First-principles data

I-42d CuGaSe2(110) on P-4m2 Ga2AsP(112) [zincblende (110)], fit 2 | r2SCAN+rVV10 with HSE06 band edges (remark: not checked against measurements) | valence band discontinuity ΔE_v (positive if higher in CuGaSe2) -0.15 eV | conduction band discontinuity ΔE_c (positive if higher in CuGaSe2) -0.54 eV